Computed values

Cs2MoBr5Cl (Fmm2)
functional: r2SCAN+U+rVV10
Néel transition temperature: 7.4 K
T_MFA: 10 K
T_CW: -14 K
width of the magnon spectrum: 3.1 meV
speed of the fastest magnons: 2.6 km s⁻¹
minimum magnon velocity v_min: 1.3 km s⁻¹